According to DFT (r2SCAN), Ba5O(O2)4 [I4mm] has a density of 5.62 g/cm³ and an atomization energy per atom of 4.72 eV atom⁻¹.

According to DFT (r2SCAN), URu3B [Pm-3m] has a density of 12.70 g/cm³, a signed distance to the hull of all other phases (positive above) of 57 meV atom⁻¹, an atomization energy per atom of 6.54 eV atom⁻¹ and a DOS at EF of 0.85 per eV per atom.